Computed values

crystal & space group & theory & result \\
\hline
ordered Ga$_{0.5}$Al$_{0.5}$P$_{0.5}$As$_{0.5}$ & Pmm2 & PBEsol & volume of the conventional unit cell 86.08 Å³; number of atoms in the cell 4 \\
W3TiC4 & Pmm2 & PBEsol & volume of the conventional unit cell 82.47 Å³; number of formula units Z 1 \\
Cs2Al2P2S & C2/m & PBEsol & volume of the conventional unit cell 380.0 Å³; number of formula units Z 2 \\
gadolinium cobalt iridium boride Gd$_2$CoIrB$_4$ & Pmn2$_1$ & r2SCAN+rVV10 & volume of the conventional unit cell 194.7 Å³; number of atoms in the cell 16 \\
D022 tantalum trialuminide & I4/mmm & PBEsol & volume of the conventional unit cell (Z = 2) 124.8 Å³ \\
Cd6Te5Se & P31m & PBE & volume of the conventional unit cell 421.5 Å³; number of formula units Z 1; volume per atom 35.13 Å³ \\
Ni2SiO4 & Fd-3m & r2SCAN & volume of the conventional unit cell 520.2 Å³; number of formula units Z 8 \\
Heusler SnHfRu$_2$ & - & r2SCAN & volume of the conventional unit cell 262.6 Å³; number of formula units Z 4 \\
strontium cobalt antimonide SrCo$_2$Sb$_2$ & I4/mmm & PBEsol & volume of the conventional unit cell (Z = 2) 204.3 Å³ \\
cubic YbWF6 & Fm-3m & r2SCAN+SOC & volume of the conventional unit cell (32 atoms) 599.7 Å³ \\
gallium phosphide & R-3m & MACE-MPA-0 (machine-learned potential) & volume of the conventional unit cell (hexagonal axes, Z = 6) 247.8 Å³ \\
RbAuF2 & P4/mmm & r2SCAN & volume of the conventional unit cell 83.32 Å³; number of atoms in the cell 4; volume per atom 20.83 Å³ \\
ordered SrCd$_2$Al$_{0.5}$In$_{0.5}$Si & C2 & r2SCAN+D4 & volume of the conventional unit cell (20 atoms) 471.7 Å³ \\
La3Ir7Rh2 & R-3m & r2SCAN & volume of the conventional unit cell (hexagonal axes) 661.7 Å³; number of formula units Z 3; volume per atom 18.38 Å³ \\
GaHfSe3 & R-3 & r2SCAN+D4 & volume of the conventional unit cell (hexagonal axes) 748.8 Å³; number of formula units Z 6 \\
NiLi$_7$ intermetallic & Fm-3m & r2SCAN & volume of the conventional unit cell (32 atoms) 521.1 Å³ \\